DFT results

1. FeRh$_{2}$Cu (Fm$\bar{3}$m): DFT-r2SCAN color coordinate L* 85, CIE 1976 a* coordinate 0.00, CIE b* 0.00, C*$_{ab}$ 0.00
2. Y$_{3}$Mg$_{11}$ (Immm): DFT-r2SCAN color coordinate L* 82, CIE 1976 a* coordinate -1, CIE b* 0.00, C*$_{ab}$ 1
3. La$_{2}$Pd$_{4}$GaSn$_{3}$ (P$\bar{4}$m2): DFT-r2SCAN color coordinate L* 77, CIE 1976 a* coordinate -2, CIE b* 18, C*$_{ab}$ 18
4. NiPdSi (P$\bar{6}$2m): DFT-r2SCAN color coordinate L* 75, CIE 1976 a* coordinate 4, CIE b* -2, C*$_{ab}$ 4